crystal; space group; theory; upper bound on the polarization switching barrier [meV per atom]; polar well depth ΔE per atom (upper bound) [meV per atom]; energy difference ΔE (non-polar reference minus polar structure) [meV per atom]
indium niobate (InNbO4); Pnc2; r²SCAN; 54.7; 54.7; 54.7